Ag2MnHfS4 (Pm) by r²SCAN+rVV10, at 0 K, by one route → spontaneous polarisation 16.5 μC/cm²
Ti3Sn4Ge2F24 (C2) by rev-vdW-DF2, at 0 K, by one route → spontaneous polarisation 40.6 μC/cm²
cadmium niobate (Ima2) by r²SCAN, at 0 K, by one route → spontaneous polarisation 30.3 μC/cm²; vs lab value: Cd2Nb2O7 (phase not stated): spontaneous polarisation 6 μC/cm² (88 K)
trilithium hexafluoroaluminate (R3) by BEEF-vdW, at 0 K, by one route → spontaneous polarisation 33.4 μC/cm²
DyBiO3 (R3c) by r²SCAN, at 0 K, by one route → spontaneous polarisation 112.8 μC/cm²
KAcNb2O7 (Cmc21) by r²SCAN, at 0 K, by one route → spontaneous polarisation 38.2 μC/cm²
Pb2TiO4 (Imm2) by r²SCAN+rVV10, at 0 K, by one route → spontaneous polarisation 68.0 μC/cm²
PbGe2Se3 (Cmc21) by r²SCAN+rVV10, at 0 K, by one route → spontaneous polarisation 65.1 μC/cm²
rhombohedral sodium niobium oxide (R3c) by r²SCAN+rVV10, at 0 K, by one route → spontaneous polarisation 55.2 μC/cm²; vs lab value: NaNbO3 (phase not stated): spontaneous polarisation 12 μC/cm² (73 K)